Computed values

r2SCAN+rVV10 predicts that a ScPt(110)/Ta$_2$Ni(211) stack has a work of separation W$_{sep}$ of 3.62 J/m², a shortest nearest-neighbour distance across the interface of 2.48 Å and a Φ(ScPt) − Φ(Ta$_2$Ni) of -0.815 eV.

GGA-PBEsol predicts that a (100) slab of Cu$_2$SrSi$_2$ (I4/mmm) (6.2 Å thin film) has a workfunction of 3.93 eV.

HSE06 with spin–orbit coupling predicts that In$_2$AgAsS$_2$ (I$\bar{4}$m2) has an a-axis Seebeck coefficient α$_a$ (undoped, T = 600 K) of -431 μV/K, an a-axis Seebeck coefficient α$_a$ (undoped, T = 900 K) of -284 μV/K, a Seebeck coefficient along c at zero doping and T = 600 K of -482 μV/K and a Seebeck coefficient along c at zero doping and T = 900 K of -332 μV/K.

r²SCAN predicts that InCu$_2$Sc (P6$_3$/mmc) has a formation enthalpy of -0.33 eV atom⁻¹.

r2SCAN+rVV10 predicts that a random solid solution of In$_x$Ga$_{1-x}$As (x = 0.378) (F$\bar{4}$3m) has a ⟨d$_{NN}$(In–As)⟩ of 2.61 Å and a ⟨d$_{NN}$(Ga–As)⟩ of 2.46 Å.

HSE gives Cd$_3$Ca (Pm$\bar{3}$m) a formation enthalpy of -0.22 eV atom⁻¹. In experiments on Cd3Ca (phase not stated), the formation enthalpy is -126 kJ/mol.

SG4 gives pyrite PdSe$_2$ a lowest optical phonon frequency at Γ (imaginary shown as negative) of 59.26 cm⁻¹.

r2SCAN+rVV10 predicts that MnAc$_2$RaS$_5$ (I4/mcm) has a density-of-states mass of conduction electrons of 0.55 m₀, a N$_C$ (300 K) of 1e+19 per cm³, a separation between the lowest conduction band and the next one of the same spin of 0.16 eV, a hole effective mass m$_h$* of 2.5 m₀, a m*$_{DOS}$,h of 6.0 m₀ and an effective density of states at the valence band edge at 300 K of 3.6e+20 per cm³.

r²SCAN predicts that Sn$_3$AuBa (I4mm) has a C$_{11}$ of 81.4 GPa, a C$_{12}$ of 46.7 GPa, a C$_{13}$ of 40.1 GPa, a C$_{33}$ of 87.2 GPa, a C$_{44}$ of 27.2 GPa and a C$_{66}$ of 21.1 GPa.

r2SCAN with HSE06 band edges predicts that Ti on Ta's site in Ba3CdTa2O9 (P-3m1) has an emission bandwidth at 300 K for electron capture by a center of charge 0 of 0.75 eV.

r²SCAN predicts that a (01$\bar{1}$1) slab of MnHfSb$_2$ (P$\bar{3}$m1) (outermost layer a half-occupied layer of Mn, subsurface Sb) has a workfunction of 4.63 eV.

r2SCAN+U gives MnSnP$_2$O$_8$ (P2$_1$/m) (for T = 300 K) a lattice heat conductivity of 5.3 W/(m·K), a lattice thermal conductivity κ$_l$ in the absence of isotopic disorder of 5.3 W/(m·K), a lattice thermal conductivity at a crystallite size of 100 nm of 3.4 W/(m·K), a lattice thermal diffusivity of 2.4 mm²/s, a C$_V$ per unit volume of 2.22 MJ/(m³ K) and an anharmonic phonon linewidth as a percentage of phonon frequency (weighted by heat capacity) of 1.7.

r2SCAN with spin–orbit coupling gives Sr2PbSnSe4 (P2/m) a valence-band spin splitting of 0.00 meV, a k-linear spin-splitting coefficient of the valence band of 0.00 eV Å, a spin splitting of the conduction band of 0.00 meV and a spin-splitting strength α in the conduction band of 0.00 eV Å.

SevenNet-0 (machine-learned potential) predicts that cubic perovskite FeSrO$_3$ has a lowest optical phonon frequency at Γ (imaginary shown as negative) of 117.2 cm⁻¹.

r²SCAN predicts that AlNi$_3$Mg$_2$ (P6$_3$/mmc) has a Ni quadrupolar coupling magnitude of 17.3 MHz, a highest pure quadrupole resonance frequency of nickel of 9.23 MHz, an EFG tensor eigenvalue V$_{zz}$ for Al of -3.23 ×10²¹ V/m², an aluminum electric field gradient (EFG) asymmetry parameter of 0.00, an Al quadrupolar coupling magnitude of 11.4 MHz and a highest pure quadrupole resonance frequency of aluminum of 3.43 MHz.

r²SCAN gives MoPt2-type Ni$_2$V (-2.4% biaxial strain parallel to (001), zero out-of-plane strain) an electronic DOS in a window of about ±0.2 eV centered on the Fermi energy of 0.743 states/eV per atom, an average electron speed at the Fermi level of 3.898 10⁵ m/s, a strain energy per atom of 23.63 meV/atom and a ⟨σ$_∥$⟩ (tension positive) of -15.20 GPa.